Calculated properties

crystal	method	result
P6_3mc GaN (11-20)/P4_2/mbc SeO2 (100) stack	r²SCAN+rVV10 with HSE06 band edges	valence band step from SeO2 to GaN 2.45 eV; conduction band step from SeO2 to GaN 0.63 eV
Fm-3m BaO(100) on P-4m2 CdZnTe2(001) [zincblende (100)]	r²SCAN+rVV10 with HSE06 band edges	valence band step from CdZnTe2 to BaO -1.48 eV; conduction band step from CdZnTe2 to BaO 0.214 eV